First-principles data

LuCo3Cu2 (P6/mmm) | r²SCAN (remark: the magnetic order is undecided) | total magnetic moment per formula unit: 4.36 μB